Calculated properties

Formula, Symmetry, System, Theory, Result
tetragonal Pt₂Ag₅H₄, I4/mmm, -, r2SCAN+D4, net spin moment 0.00 Bohr magnetons per atom
RbSbS2, P-1, "Rb and Sb on each other's sites, charge: 0", r2SCAN+rVV10, ΔE for site exchange of a nearby atom pair 0.90 eV
LaZn contact to 4H-SiC(0001), -, -, r²SCAN, specific interface energy γ_i 1.42 J m-2
Ta6Mo5Ir, Immm, 193Ir Mössbauer spectrum, r²SCAN, isomer shift at Ir nuclei with respect to a metallic Ir absorber 1.19 mm/s